First-principles data

Q: What does HSE06 give for In$_{3}$Nd$_{2}$O$_{9}$Y in P6$_{3}$cm (remark: 4f levels left out)?
A: The calculated band gap is 3.6 eV.

Q: What does r2SCAN give for Ca$_{2}$Rh$_{3}$Sb in R-3m?
A: The net spin moment is 0.0 μ_B/atom.

Q: What does HSE06+D3(BJ) give for AlBiBrS$_{4}$Sb in Cm ((001)-plane biaxial strain: -1.6%) (remark: without LO-TO splitting)?
A: The ω$_{max}$(Γ) is 371 1/cm.

Task: estimate the PET-OMat-S (machine-learned potential) result for AsGaNa in C2/m ((001)-plane biaxial strain: -2%).
Answer: softest optical mode frequency at q = 0 (negative if unstable) 76.81 1/cm

Q: What does r2SCAN give for Ge$_{3}$Rh$_{4}$ScY$_{2}$ in P-4m2?
A: The B$_{0}$ is 141 GPa.

Q: What does r2SCAN give for BaO$_{3}$Pd in C2/m?
A: The C11 is 127 GPa, the C12 is 48.9 GPa, the C13 is 47.7 GPa, the C22 is 140 GPa, the C23 is 45.3 GPa and the C33 is 245 GPa.

Q: What does r2SCAN+rVV10 give for the 121Sb Mössbauer spectrum of La4GeSb2 in I-42d?
A: The δ(Sb) relative to InSb is 1.24 mm/s, the Sb quadrupole interaction eQV_zz is -2.84 mm/s, the antimony electric field gradient (V$_{zz}$) is 6.48 ×10²¹ V/m² and the EFG asymmetry (Sb) is 0.91.

Task: estimate the HSE06 result for lithium dysprosium double tungstate (LiDyW$_{2}$O$_{8}$) in P2/c.
Answer: ε(0) 15